Ti₃Se₅ in C2/c / PET-OMat-S (machine-learned potential) / cell volume (Z = 4): 673.1 Å³
TiCoCu₂Al₈ in P422 / SevenNet-0 (machine-learned potential) / unit-cell volume: 180.8 Å³ / number of atoms in the cell: 12
half-Heusler HfIrAs in F-43m / MACE-MPA-0 (machine-learned potential) / conventional cell volume (Z = 4): 230.1 Å³
PbGe₂C in P3m1 / rev-vdW-DF2 / unit cell volume (4 atoms): 80.50 Å³
CaLaPd₂As₂ in P3̄m1 / DFT (PBEsol) / unit-cell volume (6 atoms): 127.2 Å³
Ti₃Ir₃Ge₂Si in P3 / DFT (PBEsol) / volume of the unit cell (Z = 1): 133.6 Å³
ScPt₂Si in Cmcm / r2SCAN+rVV10 / cell volume: 251.8 Å³ / number of formula units Z: 4
Rb₂PdP₂ in Cmcm / DFT (r2SCAN) / conventional cell volume: 579.2 Å³ / number of formula units Z: 4